| Compound | Symmetry | Case | Functional | Result | experimental value |
|---|---|---|---|---|---|
| Co2IrAl4 | R-3m, rhombohedral | - | MACE-MPA-0 (machine-learned potential) | min. optical phonon freq. at Γ (imag. as negative) 146.3 1/cm | - |
| HfPt2In | P4/mmm, tetragonal | - | HSE06 | min. optical phonon freq. at Γ (imag. as negative) 59.02 1/cm | - |
| Ga2AlSb3 | I-4m2, tetragonal | - | r2SCAN | min. optical phonon freq. at Γ (imag. as negative) 54.67 1/cm; isotropic average of the lattice thermal conductivity tensor at 300 K 38.19 W m⁻¹ K⁻¹; lattice thermal conductivity perpendicular to the c axis at 300 K 40.30 W m⁻¹ K⁻¹; isotropic average of the lattice thermal conductivity tensor at 300 K in the absence of isotopic disorder 39.01 W m⁻¹ K⁻¹ | - |
| HgSn4Se5 | R-3m | - | PET-OMat-S (machine-learned potential) | min. optical phonon freq. at Γ (imag. as negative) 22.35 1/cm | - |
| powellite (calcium molybdenum oxide) | - | biaxially strained by +3% in the (110) plane | r2SCAN | min. optical phonon freq. at Γ (imag. as negative) 106.5 1/cm; average high-frequency dielectric constant 3.640; mean long-wavelength refractive index 1.908 | unstrained CaMoO4 (powellite, tetragonal, I41/a): refractive index 1.974 (at 589 nm) |
| Mg2Y2Cu2As3P | Cm, monoclinic | - | r2SCAN | min. optical phonon freq. at Γ (imag. as negative) 54.64 1/cm | - |
| 1T-niobium(IV) selenide | - | uniaxially strained by +1.5% along [1-100], zero transverse strain | GFN1-xTB (tight binding) | min. optical phonon freq. at Γ (imag. as negative) 96.19 1/cm | - |
| TiTa2Sb | P42/mmc, tetragonal | - | HSE06 | min. optical phonon freq. at Γ (imag. as negative) 23.94 1/cm | - |
| Mg2MnI6 | C2/m | - | r2SCAN+rVV10 | min. optical phonon freq. at Γ (imag. as negative) 45.43 1/cm | - |
| scandium oxysulphide | P-3m1, trigonal | - | PET-OMat-S+D3(BJ) (machine-learned potential) | min. optical phonon freq. at Γ (imag. as negative) 188.1 1/cm; isotropic average of the lattice thermal conductivity tensor at 300 K 14.78 W m⁻¹ K⁻¹; lattice thermal conductivity perpendicular to the c axis at 300 K 16.63 W m⁻¹ K⁻¹; c-axis phonon thermal conductivity κph at T = 300 K 11.08 W m⁻¹ K⁻¹; isotropic average of the lattice thermal conductivity tensor at 300 K in the absence of isotopic disorder 14.91 W m⁻¹ K⁻¹ | - |
| TiPd2 | I4/mmm, tetragonal | - | SOGGA11 | min. optical phonon freq. at Γ (imag. as negative) 121.6 1/cm | - |
| GeS2 | I-42d | - | r2SCAN | min. optical phonon freq. at Γ (imag. as negative) 101.9 1/cm | - |